Computed values

compound  space group  theory  remark  result
molybdenum diphosphide (MoP2)  P63/mmc  r²SCAN  -  unit cell volume 98.76 Å³; number of atoms in the cell 6
PdPtF6  P-31c  PBE  -  unit cell volume (16 atoms) 221.4 Å³
C12H12ClCuN5O6  P-1  r2SCAN+rVV10  -  unit cell volume (Z = 2) 717.8 Å³
PbHg2BeTe4  R3m  HSE06  -  unit cell volume (hexagonal axes, 24 atoms) 826.0 Å³
Ta2NbRu3  P4/mmm  PBEsol  -  unit cell volume (6 atoms) 93.48 Å³; volume per atom 15.58 Å³
CsAlSi2As4  P2  r²SCAN  -  unit cell volume 246.2 Å³; number of formula units Z 1; volume per atom 30.77 Å³
NaAg7Ta8O24  Pm  r²SCAN  -  unit cell volume (Z = 1) 483.2 Å³
Y4Al3N7  R3m  r²SCAN  -  unit cell volume (hexagonal axes) 499.7 Å³; number of formula units Z 3; volume per atom 11.90 Å³
FeAs2  Pnnm  r²SCAN  -  unit cell volume (Z = 2) 89.88 Å³
MgHgZn2O4  P3m1  r²SCAN  -  unit cell volume 104.1 Å³; number of atoms in the cell 8
ScMn6Ga2Sn4  P6/mmm  r²SCAN  -  unit cell volume (13 atoms) 235.0 Å³
CoIrSi4  R-3m  LDA  -  unit cell volume (hexagonal axes, 18 atoms) 245.5 Å³; volume per atom 13.64 Å³
Sr4Mg2PdGe3  Immm  r²SCAN  -  unit cell volume 1096 Å³; number of atoms in the cell 40
IGZO (InGaZnO4)  R3m  r²SCAN  -  unit cell volume (hexagonal axes) 246.2 Å³; number of formula units Z 3
ScVO3  Pnma  PBEsol  -  unit cell volume (20 atoms) 198.8 Å³
AgCd2AlTe4  I-42m  LDA  -  unit cell volume 490.4 Å³; number of formula units Z 2
AgGa3As2S2  P-4m2  r²SCAN  -  unit cell volume 177.9 Å³; number of atoms in the cell 8
WRuCoAl  Pmmm  HSEsol  -  unit cell volume (4 atoms) 53.26 Å³
bismuth cobaltite (BiCoO3)  I4/m  r²SCAN  -  unit cell volume 502.4 Å³; number of atoms in the cell 40
In7PAs6  R3m  r²SCAN  -  unit cell volume (hexagonal axes) 1180 Å³; number of formula units Z 3
Fe2Ga2Ge  P-3m1  r²SCAN  not the ground state  unit cell volume 74.31 Å³; number of atoms in the cell 5
MgSb2  I4/mmm  PBEsol  -  unit cell volume (6 atoms) 144.9 Å³
LiBiV2O7  C2  MACE-MPA-0 (machine-learned potential)  -  unit cell volume (22 atoms) 325.1 Å³
YScSe3  Fddd  r2SCAN+rVV10  -  unit cell volume 2116 Å³; number of formula units Z 16; volume per atom 26.45 Å³